Simulation summary

| Formula | Symmetry | Theory | Reflection dip wavelength λ_dip [nm] | Reflectivity at the bottom of the spectral dip [%] |
|---|---|---|---|---|
| BaSrAuGe2Si | Fmmm | DFT-r2SCAN | 410 | 40 |
| Co2MnSi | P4/mmm | DFT-r2SCAN | 740 | 41 |
| SrPt2InSn | P4/nmm | DFT-r2SCAN | 620 | 57 |
| YbAu2 | I4/mmm | DFT-r2SCAN | 620 | 51 |
| Pd4Al3Si | R3 | DFT-r2SCAN | 660 | 48 |
| Sc3NiIr2 | P4/mmm | DFT-r2SCAN | 420 | 32 |
| HfTiRh2 | Fm-3m | DFT-r2SCAN | 570 | 31 |
| BaCa3Pd | Pm-3m | DFT-r2SCAN | 400 | 36 |